Calculated properties

1. cubic IrPdSi (F-43m, No. 216): PBEsol density of states within about 0.2 eV of the Fermi level 0.350 states/eV per atom, mean Fermi velocity 8.509 10⁵ m/s, shear modulus (Hill average) 84.27 GPa, Young's modulus (Hill average) 225.6 GPa, elastic constant C11 419.4 GPa, elastic constant C12 139.8 GPa
2. PdAuBi6 (R-3): PBEsol density of states within about 0.2 eV of the Fermi level 0.511 states/eV per atom, shear modulus (Hill average) 12.74 GPa, Young's modulus (Hill average) 35.98 GPa, elastic constant C11 94.21 GPa, elastic constant C12 66.84 GPa, elastic constant C13 56.24 GPa
3. rhombohedral Cu₄GeTe₅ (R-3m, No. 166): optB88-vdW (remark: doubtful) density of states within about 0.2 eV of the Fermi level 0.565 states/eV per atom
4. Ta2MnRu (Fm-3m): rMS-RPBEl density of states within about 0.2 eV of the Fermi level 0.696 states/eV per atom, mean Fermi velocity 3.508 10⁵ m/s
5. monoclinic La₄GeAsTe₂ (P2/m, No. 10): HSE06 density of states within about 0.2 eV of the Fermi level 0.286 states/eV per atom
6. Ga3P2Bi (P3m1): r2SCAN density of states within about 0.2 eV of the Fermi level 0.096 states/eV per atom
7. tetragonal NiPtAl₂ (P4/mmm, No. 123), uniaxial [001] strain of -0.8%: r²SCAN+rVV10 density of states within about 0.2 eV of the Fermi level 0.399 states/eV per atom, mean Fermi velocity 6.838 10⁵ m/s, energy relative to the unstrained cell 0.331 meV/atom, uniaxial stress, positive in tension -0.448 GPa
8. Nb2Ti2CN (Pm): WC density of states within about 0.2 eV of the Fermi level 0.492 states/eV per atom
9. tetragonal MgSc₂HfO (P4/mmm, No. 123): mBEEF density of states within about 0.2 eV of the Fermi level 0.620 states/eV per atom
10. rhombohedral Ga₃AlNSb₃ (R3m, No. 160): PBEsol density of states within about 0.2 eV of the Fermi level 0.195 states/eV per atom
11. SrMgZnGa2 (I-4m2), at 4 GPa: WC density of states within about 0.2 eV of the Fermi level 0.411 states/eV per atom
12. orthorhombic ordered Zr₀.₆Ti₀.₄N(010) surface (Immm, No. 71), film thickness 8.9 Å: r²SCAN+D3(BJ)+SOC density of states within about 0.2 eV of the Fermi level 0.475 states/eV per atom